Crystal, Symmetry, Theory, Result
lithium hydroxide, Ama2, DFT (PBEsol), unit-cell volume (12 atoms) 91.33 Å³; volume per atom 7.611 Å³
InB3P4, P-4m2, DFT (r2SCAN), unit-cell volume 115.9 Å³; number of atoms in the cell 8; volume per atom 14.48 Å³